DFT results

Calculations on Cu2BeGeTe4 (space group I-4, tetragonal) with r2SCANh yield a lowest optical vibration at Γ of 65 cm⁻¹ and a highest vibration at Γ, without the longitudinal shift of 442 cm⁻¹. Calculations on NaSrVF6 (space group P212121) with r2SCAN+U yield a lowest optical vibration at Γ of 38 cm⁻¹. With r2SCAN+rVV10, we obtain for Zn3BeTe4 (space group P-43m) a lowest optical vibration at Γ of 59 cm⁻¹, a highest vibration at Γ, with the longitudinal shift of 428 cm⁻¹ and a mean frequency of the polar vibrations of 168 cm⁻¹. Calculations on Ti2V4O9 (space group P-3c1, trigonal) with r2SCAN+U yield a lowest optical vibration at Γ of 103 cm⁻¹. With DFT (r2SCAN), we obtain for TlGdTi2O6 (space group Cmc2_1, orthorhombic) a lowest optical vibration at Γ of 51 cm⁻¹.